First-principles data

- Cu2Ag (space group I4/mmm, #139): TM (remark: doubtful: it includes the strain energy of another functional's geometry) ΔE (vs. P63/mmc phase) -119.2 meV atom⁻¹